At the r²SCAN level, the (010) surface of LaFe2Al8 [Pbam, #55] (terminated by Al over LaAl, Al, Al, Al, Fe, Fe, Al and 3 Al) shows a surface energy of 1.6 J/m2.

According to r²SCAN, the (100) surface of cubic pyrochlore scandium pyrogermanate has a surface energy of 2.2 J/m2.